| compound | space group | theory | result |
|---|---|---|---|
| RuAl$_3$ | No. 223 | PET-OMAD-S (machine-learned potential) | unit-cell volume 114.3 Å³; number of atoms in the cell 8 |
| α-As2Te3 | C2/m | r2SCAN+rVV10 | unit-cell volume 585.8 Å³; number of formula units Z 4; volume per atom 29.29 Å³ |
| CsNaTe$_2$ | No. 194 | r2SCAN+rVV10 | unit-cell volume 349.4 Å³; number of atoms in the cell 8; volume per atom 43.68 Å³ |
| SnPSe$_3$ | No. 14 | vdW-DF2 | unit-cell volume (Z = 4) 582.3 Å³ |
| CaLaNi | No. 63 | PBEsol | unit-cell volume 335.5 Å³; number of formula units Z 4 |
| Ba2SrAs2 | P-3m1 | LDA | unit-cell volume 169.6 Å³; number of atoms in the cell 5; volume per atom 33.92 Å³ |
| BaGaAs | No. 156 | PET-OMAD-S (machine-learned potential) | unit-cell volume 82.47 Å³; number of formula units Z 1 |
| CuAu$_3$Ag$_2$In$_4$Sn$_2$ | No. 42 | PET-OMAD-S (machine-learned potential) | unit-cell volume 1047 Å³; number of atoms in the cell 48 |
| CaSnSe$_2$ | No. 123 | r2SCAN+rVV10 | unit-cell volume 105.6 Å³; number of atoms in the cell 4 |
| CoFe | P2/c | LDA | unit-cell volume (Z = 4) 83.40 Å³ |
| RaHfBr6 | R-3 | r2SCAN+rVV10 | unit-cell volume (hexagonal axes) 847.9 Å³; number of formula units Z 3 |
| LiMg$_2$Ni$_3$ | No. 166 | PBE | unit-cell volume (hexagonal axes, Z = 3) 244.3 Å³ |
| Zr$_2$ZnIn | No. 123 | rev-vdW-DF2 | unit-cell volume (4 atoms) 80.31 Å³ |
| CdHg$_3$S$_2$Te$_2$ | No. 38 | r2SCANh | unit-cell volume 484.0 Å³; number of atoms in the cell 16 |
| Mo | Fm-3m | PBEsol | unit-cell volume (4 atoms) 62.08 Å³ |
| Hf$_2$TiN | No. 194 | r2SCAN+rVV10 | unit-cell volume 128.2 Å³; number of formula units Z 2 |
| Ti$_4$Rh$_4$SnSb$_3$ | No. 215 | r2SCAN | unit-cell volume (Z = 1) 228.5 Å³ |
| Ra$_5$Hg$_4$Sb$_2$ | No. 164 | r2SCAN+D4 | unit-cell volume 497.5 Å³; number of formula units Z 1; volume per atom 45.23 Å³ |
| TaMo$_3$Ir$_2$Co$_2$ | No. 42 | PET-OMat-S (machine-learned potential) | unit-cell volume 458.3 Å³; number of atoms in the cell 32 |
| Zr$_2$TiSSe$_5$ | No. 8 | r2SCAN+D3(BJ) | unit-cell volume (Z = 2) 430.0 Å³; volume per atom 23.89 Å³ |
| B2 RuZr | - | r2SCAN | unit-cell volume 34.65 Å³; number of formula units Z 1 |
| Fe2Pt8Au | C2/m | r2SCAN | unit-cell volume (Z = 2) 331.8 Å³ |
| VSiCSn | No. 156 | rev-vdW-DF2 | unit-cell volume 192.4 Å³; number of atoms in the cell 12 |
| Ca$_2$HfZrSb$_4$ | No. 10 | rev-vdW-DF2 | unit-cell volume 224.5 Å³; number of formula units Z 1 |
| NH$_4$I$_7$ | No. 160 | r2SCAN | unit-cell volume (hexagonal axes, 36 atoms) 1891 Å³ |
| Y2Mn2GeSiC | Cm | r2SCAN | unit-cell volume (14 atoms) 236.0 Å³; volume per atom 16.86 Å³ |
| Rb4TeHI | I4mm | PBEsol | unit-cell volume 553.4 Å³; number of formula units Z 2 |
| Hf2VN3 | P-3m1 | PBEsol | unit-cell volume (Z = 2) 125.0 Å³; volume per atom 10.42 Å³ |
| La$_2$Ir$_2$Pt$_4$Zn | No. 12 | PET-OMAD-S (machine-learned potential) | unit-cell volume 331.2 Å³; number of formula units Z 2 |
| Ca$_3$GaO | No. 221 | PBEsol | unit-cell volume (Z = 1) 106.1 Å³; volume per atom 21.22 Å³ |
| AgSb$_3$S$_6$ | No. 12 | PBEsol | unit-cell volume 436.5 Å³; number of atoms in the cell 20; volume per atom 21.83 Å³ |
| Ga$_6$N$_2$P$_2$BiSb | No. 1 | HSE06 | unit-cell volume (Z = 1) 233.3 Å³ |